DFT results

According to r²SCAN + SOC, CoSb2-type IrN₂ (remark: The undoped crystal's own electrons and holes change the coefficient by 10 μV/K or more up to 10¹⁹ per cm³ at 600 K and up to 10²⁰ at 900 K, and the second set's often at heavier doping and lower temperature too. Those values hang on the gap, and on giving electrons and holes the same relaxation time. r2SCAN usually makes a gap too narrow. HSE06 gives these bands a gap of 1.10 eV) has a Seebeck coefficient α (undoped, direction of maximum σ, T = 300 K) of 286 uV/K, a Seebeck coefficient α (undoped, direction of maximum σ, T = 600 K) of 299 uV/K, a Seebeck coefficient α (undoped, direction of maximum σ, T = 900 K) of 235 uV/K, an intrinsic thermopower along the second most conductive direction at 300 K of 787 uV/K, an intrinsic thermopower along the second most conductive direction at 600 K of 474 uV/K and an intrinsic thermopower along the second most conductive direction at 900 K of 377 uV/K.

According to HSE06 + SOC, MoTe₄Br in P1̄, No. 2 has a Seebeck coefficient α (undoped, direction of maximum σ, T = 600 K) of -719 uV/K, a Seebeck coefficient α (undoped, direction of maximum σ, T = 900 K) of -561 uV/K, an intrinsic thermopower along the second most conductive direction at 600 K of -221 uV/K, an intrinsic thermopower along the second most conductive direction at 900 K of -184 uV/K and an intrinsic S at T = 900 K along the principal axis with the smallest σ of 118 uV/K.

At the r²SCAN + SOC level, RhAsS₄ in C2/m, No. 12 (remark: The undoped crystal's own electrons and holes change the coefficient by 10 μV/K or more up to 10¹⁹ per cm³ at 900 K, and the second set's often at heavier doping and lower temperature too. Those values hang on the gap, and on giving electrons and holes the same relaxation time. r2SCAN usually makes a gap too narrow. HSE06 gives these bands a gap of 1.41 eV) shows an undoped Seebeck coefficient at 600 K of -193 uV/K and an undoped Seebeck coefficient at 900 K of -18 uV/K.

At the r²SCAN + SOC level, ScHCl in R3̄m, No. 166 (remark: The undoped crystal's own electrons and holes change the coefficient by 10 μV/K or more up to 10²⁰ per cm³ at 300 K, up to 10²¹ at 600 K and up to 10²¹ at 900 K, and the second set's often at heavier doping and lower temperature too. Those values, of which some even have their sign reversed, hang on the overlap, and on giving electrons and holes the same relaxation time. r2SCAN can close a real gap. HSE06 gives these bands no gap) shows an intrinsic Seebeck coefficient along the a axis at 300 K of -31 uV/K, an intrinsic Seebeck coefficient along the a axis at 600 K of -39 uV/K, an intrinsic Seebeck coefficient along the a axis at 900 K of -40 uV/K, an intrinsic c-axis thermopower at 300 K of -26 uV/K, an intrinsic c-axis thermopower at 600 K of -61 uV/K and an intrinsic c-axis thermopower at 900 K of -97 uV/K.

At the r²SCAN + SOC level, CdTe in P6₄22, No. 181 (remark: The undoped crystal's own electrons and holes change the coefficient by 10 μV/K or more up to 10¹⁹ per cm³ at 900 K, and the second set's often at heavier doping and lower temperature too. Those values hang on the gap, and on giving electrons and holes the same relaxation time. r2SCAN usually makes a gap too narrow. HSE06 gives these bands a gap of 0.81 eV) shows an undoped Seebeck coefficient at 300 K of -636 uV/K, an undoped Seebeck coefficient at 600 K of -303 uV/K and an undoped Seebeck coefficient at 900 K of -205 uV/K.

At the r²SCAN + SOC level, SrCaSi in Pnma, No. 62 (remark: The undoped crystal's own electrons and holes change the coefficient by 10 μV/K or more up to 10¹⁸ per cm³ at 600 K and up to 10¹⁹ at 900 K, and the second set's often at heavier doping and lower temperature too. Those values, of which some even have their sign reversed, hang on the gap, and on giving electrons and holes the same relaxation time. r2SCAN usually makes a gap too narrow) shows an intrinsic Seebeck coefficient along the a axis at 600 K of 128 uV/K, an intrinsic Seebeck coefficient along the b axis at 600 K of -431 uV/K, an intrinsic Seebeck coefficient along the b axis at 900 K of -308 uV/K, an intrinsic c-axis thermopower at 600 K of -524 uV/K and an intrinsic c-axis thermopower at 900 K of -391 uV/K.

According to r²SCAN + SOC, Ca₂Ge in Pnma, No. 62 (remark: The undoped crystal's own electrons and holes change the coefficient by 10 μV/K or more up to 10¹⁸ per cm³ at 600 K and up to 10¹⁹ at 900 K, and the second set's often at heavier doping and lower temperature too. Those values, of which some even have their sign reversed, hang on the gap, and on giving electrons and holes the same relaxation time. r2SCAN usually makes a gap too narrow. HSE06 gives these bands a gap of 0.74 eV) has an intrinsic Seebeck coefficient along the a axis at 300 K of 720 uV/K, an intrinsic Seebeck coefficient along the a axis at 600 K of 363 uV/K, an intrinsic Seebeck coefficient along the a axis at 900 K of 196 uV/K, an intrinsic Seebeck coefficient along the b axis at 300 K of -988 uV/K, an intrinsic Seebeck coefficient along the b axis at 600 K of -554 uV/K and an intrinsic Seebeck coefficient along the b axis at 900 K of -406 uV/K.

According to r²SCAN + SOC, BaAgAuSiTe4 in C2 (remark: The undoped crystal's own electrons and holes change the coefficient by 10 μV/K or more up to 10¹⁸ per cm³ at 300 K, up to 10¹⁹ at 600 K and up to 10¹⁹ at 900 K, and the second set's often at heavier doping and lower temperature too. Those values hang on the gap, and on giving electrons and holes the same relaxation time. r2SCAN usually makes a gap too narrow. HSE06 gives these bands a gap of 0.44 eV) has an undoped Seebeck coefficient at 300 K of -17 uV/K, an undoped Seebeck coefficient at 600 K of 18 uV/K and an undoped Seebeck coefficient at 900 K of 21 uV/K.

According to r²SCAN + SOC, LiBaAs in P-6m2 (remark: The undoped crystal's own electrons and holes change the coefficient by 10 μV/K or more up to 10¹⁸ per cm³ at 900 K, and the second set's often at heavier doping and lower temperature too. Those values hang on the gap, and on giving electrons and holes the same relaxation time. r2SCAN usually makes a gap too narrow. HSE06 gives these bands a gap of 1.20 eV) has an undoped Seebeck coefficient at 600 K of -106 uV/K and an undoped Seebeck coefficient at 900 K of -6 uV/K.

According to HSE06 + SOC, Ag₂CdSiTe₂Se₂ in C2, No. 5 has an undoped Seebeck coefficient at 600 K of -700 uV/K and an undoped Seebeck coefficient at 900 K of -462 uV/K.

At the HSE06 + SOC level, half-Heusler NbIrGe in F4̄3m, No. 216 shows an undoped Seebeck coefficient at 900 K of -316 uV/K.

At the HSE06 + SOC level, Cd5Te4Se in P3m1 shows an intrinsic Seebeck coefficient along the a axis at 600 K of -369 uV/K and an intrinsic Seebeck coefficient along the a axis at 900 K of -283 uV/K.

At the HSE06 + SOC level, Ag3PSe4 in I-42m shows an intrinsic Seebeck coefficient along the a axis at 900 K of -454 uV/K and an intrinsic c-axis thermopower at 900 K of -545 uV/K.

According to HSE06 + SOC, Ba₃AsN in P6₃/mmc, No. 194 has an intrinsic Seebeck coefficient along the a axis at 900 K of -209 uV/K and an intrinsic c-axis thermopower at 900 K of 353 uV/K.

According to r²SCAN + SOC, CuInS₂ in R3m, No. 160 (remark: The undoped crystal's own electrons and holes change the coefficient by 10 μV/K or more up to 10²⁰ per cm³ at 300 K, up to 10²⁰ at 600 K and up to 10²¹ at 900 K, and the second set's often at heavier doping and lower temperature too. Those values, of which some even have their sign reversed, hang on the overlap, and on giving electrons and holes the same relaxation time. r2SCAN can close a real gap. HSE06 gives these bands a gap of 0.02 eV) has an undoped Seebeck coefficient at 300 K of -32 uV/K, an undoped Seebeck coefficient at 600 K of -18 uV/K and an undoped Seebeck coefficient at 900 K of -13 uV/K.

At the r²SCAN + SOC level, BeAs2 in C2/c (remark: The undoped crystal's own electrons and holes change the coefficient by 10 μV/K or more up to 10¹⁸ per cm³ at 600 K and up to 10¹⁹ at 900 K, and the second set's often at heavier doping and lower temperature too. Those values hang on the gap, and on giving electrons and holes the same relaxation time. r2SCAN usually makes a gap too narrow. HSE06 gives these bands a gap of 0.92 eV) shows a Seebeck coefficient α (undoped, direction of maximum σ, T = 300 K) of 23 uV/K, a Seebeck coefficient α (undoped, direction of maximum σ, T = 600 K) of -39 uV/K, a Seebeck coefficient α (undoped, direction of maximum σ, T = 900 K) of -42 uV/K, an intrinsic thermopower along the second most conductive direction at 300 K of 343 uV/K, an intrinsic thermopower along the second most conductive direction at 600 K of 122 uV/K and an intrinsic thermopower along the second most conductive direction at 900 K of 73 uV/K.

According to r²SCAN + SOC, BaIn in Cmcm, No. 63 (remark: The undoped crystal's own electrons and holes change the coefficient by 10 μV/K or more up to 10²¹ per cm³ at 300 K, up to 10²¹ at 600 K and up to 10²¹ at 900 K, and the second set's often at heavier doping and lower temperature too. Those values, of which some even have their sign reversed, hang on the overlap, and on giving electrons and holes the same relaxation time. r2SCAN can close a real gap. HSE06 gives these bands no gap) has an intrinsic Seebeck coefficient along the a axis at 300 K of 8 uV/K, an intrinsic Seebeck coefficient along the a axis at 600 K of -15 uV/K, an intrinsic Seebeck coefficient along the a axis at 900 K of -34 uV/K, an intrinsic Seebeck coefficient along the b axis at 300 K of 12 uV/K, an intrinsic Seebeck coefficient along the b axis at 600 K of 14 uV/K and an intrinsic Seebeck coefficient along the b axis at 900 K of 12 uV/K.

At the HSE06 + SOC level, GeS in P4/nmm, No. 129 shows an intrinsic Seebeck coefficient along the a axis at 600 K of 240 uV/K, an intrinsic Seebeck coefficient along the a axis at 900 K of 207 uV/K, an intrinsic c-axis thermopower at 600 K of -327 uV/K and an intrinsic c-axis thermopower at 900 K of -342 uV/K.

According to r²SCAN + SOC, Hg4TeS3 in Pmn21 (remark: The undoped crystal's own electrons and holes change the coefficient by 10 μV/K or more up to 10¹⁹ per cm³ at 300 K, up to 10²⁰ at 600 K and up to 10²⁰ at 900 K, and the second set's often at heavier doping and lower temperature too. Those values, of which some even have their sign reversed, hang on the gap, and on giving electrons and holes the same relaxation time. r2SCAN usually makes a gap too narrow) has an intrinsic c-axis thermopower at 300 K of -92 uV/K, an intrinsic c-axis thermopower at 600 K of -83 uV/K and an intrinsic c-axis thermopower at 900 K of -79 uV/K.

At the HSE06 + SOC level, Ca3Rh(CN)3 in P63/m shows an undoped Seebeck coefficient at 900 K of -495 uV/K.

At the r²SCAN + SOC level, BaAuSeF in Cmme shows an intrinsic Seebeck coefficient along the a axis at 900 K of 631 uV/K, an intrinsic Seebeck coefficient along the b axis at 900 K of -109 uV/K and an intrinsic c-axis thermopower at 900 K of -1247 uV/K.

At the r²SCAN + SOC level, BiSb₇Te₁₂ in C2/m, No. 12 (remark: The undoped crystal's own electrons and holes change the coefficient by 10 μV/K or more up to 10¹⁸ per cm³ at 300 K, up to 10¹⁹ at 600 K and up to 10²⁰ at 900 K, and the second set's often at heavier doping and lower temperature too. Those values hang on the gap, and on giving electrons and holes the same relaxation time. r2SCAN usually makes a gap too narrow. In the DFT code and without spin-orbit coupling, HSE06 gives these bands a gap of 0.48 eV) shows a Seebeck coefficient α (undoped, direction of maximum σ, T = 300 K) of 24 uV/K, a Seebeck coefficient α (undoped, direction of maximum σ, T = 600 K) of 22 uV/K, a Seebeck coefficient α (undoped, direction of maximum σ, T = 900 K) of 22 uV/K, an intrinsic thermopower along the second most conductive direction at 300 K of 19 uV/K, an intrinsic thermopower along the second most conductive direction at 600 K of 22 uV/K and an intrinsic thermopower along the second most conductive direction at 900 K of 23 uV/K.

According to r²SCAN + SOC, Ga₄As₃N in P4̄3m, No. 215 (remark: The undoped crystal's own electrons and holes change the coefficient by 10 μV/K or more up to 10²¹ per cm³ at 300 K, up to 10²¹ at 600 K and up to 10²¹ at 900 K, and the second set's often at heavier doping and lower temperature too. Those values hang on the overlap, and on giving electrons and holes the same relaxation time. r2SCAN can close a real gap. HSE06 gives these bands no gap) has an undoped Seebeck coefficient at 300 K of 11 uV/K, an undoped Seebeck coefficient at 600 K of 23 uV/K and an undoped Seebeck coefficient at 900 K of 30 uV/K.

According to r²SCAN + SOC, α-SnO (remark: The undoped crystal's own electrons and holes change the coefficient by 10 μV/K or more up to 10²⁰ per cm³ at 300 K, up to 10²⁰ at 600 K and up to 10²⁰ at 900 K, and the second set's often at heavier doping and lower temperature too. Those values, of which some even have their sign reversed, hang on the gap, and on giving electrons and holes the same relaxation time. r2SCAN usually makes a gap too narrow. HSE06 gives these bands a gap of 0.27 eV) has an undoped Seebeck coefficient at 300 K of -108 uV/K, an undoped Seebeck coefficient at 600 K of -90 uV/K and an undoped Seebeck coefficient at 900 K of -81 uV/K.

At the r²SCAN + SOC level, ordered Mg₀.₅Hg₀.₅Se in Pmn2₁, No. 31 (remark: The undoped crystal's own electrons and holes change the coefficient by 10 μV/K or more up to 10¹⁸ per cm³ at 900 K, and the second set's often at heavier doping and lower temperature too. Those values hang on the gap, and on giving electrons and holes the same relaxation time. r2SCAN usually makes a gap too narrow. HSE06 gives these bands a gap of 1.28 eV) shows an undoped Seebeck coefficient at 600 K of -485 uV/K and an undoped Seebeck coefficient at 900 K of -350 uV/K.

According to HSE06 + SOC, CaGe3S4 in Cmcm has an undoped Seebeck coefficient at 600 K of 182 uV/K and an undoped Seebeck coefficient at 900 K of 117 uV/K.

At the HSE06 + SOC level, GeNb3S6 in P63/mcm shows an undoped Seebeck coefficient at 300 K of 10 uV/K, an undoped Seebeck coefficient at 600 K of 21 uV/K and an undoped Seebeck coefficient at 900 K of 31 uV/K.

According to r²SCAN + SOC, CaPtGe2 in Immm (remark: The undoped crystal's own electrons and holes change the coefficient by 10 μV/K or more up to 10²¹ per cm³ at 300 K, up to 10²¹ at 600 K and up to 10²¹ at 900 K, and the second set's often at heavier doping and lower temperature too. Those values, of which some even have their sign reversed, hang on the overlap, and on giving electrons and holes the same relaxation time. HSE06 gives these bands no gap) has an undoped Seebeck coefficient at 300 K of -7 uV/K, an undoped Seebeck coefficient at 600 K of -11 uV/K and an undoped Seebeck coefficient at 900 K of -14 uV/K.

At the HSE06 + SOC level, Ag₂SnTe₂S in Cmc2₁, No. 36 shows an intrinsic Seebeck coefficient along the a axis at 300 K of -707 uV/K, an intrinsic Seebeck coefficient along the a axis at 600 K of -358 uV/K, an intrinsic Seebeck coefficient along the a axis at 900 K of -247 uV/K, an intrinsic Seebeck coefficient along the b axis at 300 K of -652 uV/K, an intrinsic Seebeck coefficient along the b axis at 600 K of -297 uV/K and an intrinsic Seebeck coefficient along the b axis at 900 K of -187 uV/K.

At the HSE06 + SOC level, LaCuTeS in P2₁/c, No. 14 shows a Seebeck coefficient α (undoped, direction of maximum σ, T = 600 K) of -351 uV/K, a Seebeck coefficient α (undoped, direction of maximum σ, T = 900 K) of -248 uV/K, an intrinsic thermopower along the second most conductive direction at 600 K of 42 uV/K, an intrinsic thermopower along the second most conductive direction at 900 K of 1 uV/K, an intrinsic S at T = 600 K along the principal axis with the smallest σ of 404 uV/K and an intrinsic S at T = 900 K along the principal axis with the smallest σ of 289 uV/K.

At the r²SCAN + SOC level, Cs₂Ni₃S₄ in P6₃/mmc, No. 194 (remark: The undoped crystal's own electrons and holes change the coefficient by 10 μV/K or more up to 10¹⁹ per cm³ at 900 K, and the second set's often at heavier doping and lower temperature too. Those values, of which some even have their sign reversed, hang on the gap, and on giving electrons and holes the same relaxation time. r2SCAN usually makes a gap too narrow) shows an undoped Seebeck coefficient at 600 K of -630 uV/K and an undoped Seebeck coefficient at 900 K of -511 uV/K.

At the r²SCAN + SOC level, ordered Cd₀.₈Zn₀.₂Te in R3m, No. 160 (remark: The undoped crystal's own electrons and holes change the coefficient by 10 μV/K or more up to 10¹⁸ per cm³ at 900 K, and the second set's often at heavier doping and lower temperature too. Those values hang on the gap, and on giving electrons and holes the same relaxation time. r2SCAN usually makes a gap too narrow. HSE06 gives these bands a gap of 1.28 eV) shows an intrinsic Seebeck coefficient along the a axis at 600 K of -520 uV/K and an intrinsic Seebeck coefficient along the a axis at 900 K of -359 uV/K.